{"formula": "MgScCu2", "sg": "Fm-3m", "xc": "DFT-PBEsol", "lowest optical phonon frequency at Γ (imaginary shown as negative) [cm⁻¹]": 99.36}
{"formula": "vanadium dioxide(R)", "xc": "PBEsol+DMFT", "largest screened d-shell local moment in the paramagnetic phase [μB]": 0.656, "largest instantaneous d-shell magnetic moment [μB]": 1.573, "quasiparticle mass enhancement 1/Z": 2.038}
{"formula": "ScAu2Al", "sg": "Fm-3m", "xc": "DFT-r2SCAN", "lattice vibrational free energy at 50 K [meV/atom]": 22, "lattice vibrational free energy at 100 K [meV/atom]": 14, "lattice vibrational free energy at 200 K [meV/atom]": -16, "lattice vibrational free energy at 298 K [meV/atom]": -56, "lattice vibrational free energy at 600 K [meV/atom]": -225, "lattice vibrational free energy at 1000 K [meV/atom]": -507}
{"formula": "Sr3Ni2", "sg": "Cmmm", "xc": "DFT-r2SCAN", "number of interstitial electrons per formula unit": 0.17}